Simulation summary

Crystal & Space group & Method & Remark & Result \\
\hline
Fr$_{3}$MoF$_{6}$ & Fm$\bar{3}$m & r2SCAN+U & - & magnetisation 0.15 T \\
CrIr5 & Cmmm & DFT (r2SCAN) & - & magnetisation 0.15 T; spin polarisation at Fermi level 28 % \\
Ba2GaGe & Amm2 & DFT (r2SCAN) & - & magnetisation 0.053 T; spin polarisation at Fermi level -20 % \\
AgNi$_{2}$TeO$_{6}$ & P1 & r2SCAN+U & - & magnetisation 0.10 T \\
Y5Ga2Al & I4/mcm & DFT (r2SCAN) & - & magnetisation 0.047 T; spin polarisation at Fermi level 5 % \\
CeAmZr$_{2}$O$_{7}$ & Imma & r2SCAN+U & - & magnetisation 0.53 T \\
Ni$_{2}$IrSe$_{4}$ & Imma & DFT (r2SCAN) & - & magnetisation 0.011 T; spin polarisation at Fermi level -5 % \\
CsK$_{2}$PuCl$_{5}$ & Immm & r2SCAN+rVV10 & - & magnetisation 0.23 T; spin polarisation at Fermi level 78 % \\
Ti$_{5}$CrRu$_{4}$ & P4/mmm & DFT (r2SCAN) & - & magnetisation 0.12 T; spin polarisation at Fermi level -50 % \\
Cs2BaNpO6 & Fm-3m & DFT (r2SCAN) & - & magnetisation 0.059 T; spin polarisation at Fermi level -98 % \\
Pb$_{3}$V$_{4}$O$_{3}$F$_{19}$ & Cc & r2SCAN+U & - & magnetisation 0.029 T \\
Mn$_{3}$O$_{5}$(OH) & Cm & r2SCAN+U & - & magnetisation 0.50 T \\
Ba$_{2}$CuFe$_{2}$F$_{14}$ & C2/c & r2SCAN+U & - & magnetisation 0.30 T \\
YZnAl & Pnma & DFT (r2SCAN) & - & magnetisation 0.057 T; spin polarisation at Fermi level 21 % \\
V6Mn5Ru & Immm & DFT (r2SCAN) & - & magnetisation 0.066 T; spin polarisation at Fermi level 22 % \\
Ba2CaZn & P4/mmm & DFT (r2SCAN) & - & magnetisation 0.008 T; spin polarisation at Fermi level -2 % \\
BaCa$_{2}$VF$_{8}$ & P2/m & r2SCAN+U & - & magnetisation 0.20 T \\
PuAm$_{4}$O$_{10}$ & I4/mmm & DFT (r2SCAN) & - & magnetisation 1.43 T; spin polarisation at Fermi level 100 % \\
Cu$_{4}$IrO$_{4}$ & Pmm2 & DFT (r2SCAN) & the magnetic order is undecided & magnetisation 0.01 T; size of the spin polarisation at Fermi level 10 % \\
FeCr(PO4)2 & R3 & r2SCAN+U & - & magnetisation 0.055 T \\
MgNiTiO(PO4)2 & Pnma & r2SCAN+U & - & magnetisation 0.14 T \\
Cu$_{3}$ZnCr$_{8}$Se$_{16}$ & R3m & DFT (r2SCAN) & - & magnetisation 0.45 T; spin polarisation at Fermi level 64 % \\
KMgCrSe$_{3}$ & P2$_{1}$/m & r2SCAN+rVV10 & - & magnetisation 0.23 T \\
Ti$_{5}$MnGa$_{2}$ & I4/mmm & DFT (r2SCAN) & - & magnetisation 0.19 T; spin polarisation at Fermi level 19 % \\